## NiFeV4O12 (space group No. 2)
DFT (r2SCAN) results
remark: the magnetic order is undecided
total spin moment per formula unit: 6.00 μB

## Zr3O2N2I2 (space group No. 164)
r2SCAN+rVV10 results
total spin moment per formula unit: 0.00 μB

## Na2Hg3SnBi4 (space group Cm)
DFT (r2SCAN) results
total spin moment per formula unit: 0.00 μB

## MoCo5Pt6 (space group No. 71)
DFT (r2SCAN) results
remark: doubtful; another spin order may be lower
total spin moment per formula unit: 10.23 μB